Simulation summary

[r²SCAN] Co2Sc3Si3 in Cmcm: vibrational entropy at 50 K = 7.2 J/(mol K), vibrational entropy at 100 K = 43.2 J/(mol K), vibrational entropy at 200 K = 127.2 J/(mol K), vibrational entropy at 298 K = 193.6 J/(mol K), vibrational entropy at 600 K = 324.0 J/(mol K), vibrational entropy at 1000 K = 424.0 J/(mol K)